Simulation summary

Formula, Symmetry, System, Functional, Result
RuBa₂LiO₆, "Fm3̄m, #225", -, SOGGA, calculated band gap 0.00 eV
Al₈SbAs₇, "F4̄3m, #216", "Cr replacing Al, 16e Wyckoff site, (x, y, z) = (0.13, 0.13, 0.13)", r²SCAN with HSE06 band edges, transition level above valence band (+1/0) 0.42 eV; transition level below conduction band (+1/0) 1.23 eV; transition level above valence band (0/-1) 1.22 eV; transition level below conduction band (0/-1) 0.44 eV
Na₂K₃CsSb₂, "P3m1, #156", -, r²SCAN+rVV10, mean Bader basin volume (Cs) 44.5 Å³; mean Bader basin volume (K) 26.2 Å³; mean Bader basin volume (Na) 14.2 Å³; mean Bader basin volume (Sb) 78.8 Å³
Sr4Be2Al6O3(BO3)8, R32, -, DFT (r2SCAN), net magnetic moment 0.00 μB per atom
YNiAl2, Cmmm, -, DFT (r2SCAN), volume 18.4 Å³ per atom
MoRb₃F₈, "Cmc2₁, #36", -, r²SCAN+U, magnetisation 0.056 T
Ta2NbSe4, C2/m, -, DFT (r2SCAN), elastic constant (C46) 11.4 GPa
YCaSe₂, "P4/mmm, #123", -, rMS-RPBEl, density of states within about 0.4 eV of the Fermi level 0.307 states/eV per atom